First-principles data

With r²SCAN, we obtain for neutral Va_Si in A15 Cr3Si (Si-rich growth conditions) an energy of formation of 4.12 eV.